Calculated properties

Crystal & Space group & Method & Remark & Result \\
\hline
Cd3ZnSe4 & P3m1 & PBEsol & - & unit-cell volume (8 atoms) 214.0 Å³ \\
HoOsBeB & No. 19 & PBE & - & unit-cell volume (Z = 4) 212.0 Å³ \\
BaSrTiSe4 & P21/m & r2SCAN & - & unit-cell volume (Z = 2) 429.4 Å³ \\
TiZrSi$_{2}$O$_{8}$ & No. 119 & PBE & - & unit-cell volume 254.8 Å³; number of atoms in the cell 24 \\
Sn2TiSe5S & Cm & rev-vdW-DF2 & - & unit-cell volume (Z = 2) 437.2 Å³ \\
CoBeB & No. 107 & r2SCAN & - & unit-cell volume (6 atoms) 44.82 Å³ \\
As$_{2}$TeS$_{2}$ & No. 8 & optB86b-vdW & - & unit-cell volume (10 atoms) 261.3 Å³ \\
PrTiGe & P4/nmm & r2SCAN & doubtful: the cell isn't fully relaxed & unit-cell volume (6 atoms) 140.0 Å³ \\
Cm$_{2}$PN$_{4}$ & No. 62 & r2SCAN & - & unit-cell volume (28 atoms) 357.8 Å³; volume per atom 12.78 Å³ \\
Sn$_{4}$S$_{5}$Se$_{3}$ & No. 8 & PBEsol & - & unit-cell volume (24 atoms) 584.3 Å³ \\
Hf24GaGe15 & Imm2 & r2SCAN & - & unit-cell volume (80 atoms) 1501 Å³ \\
SiCoGe & Pnma & r2SCAN & - & unit-cell volume (Z = 4) 168.0 Å³ \\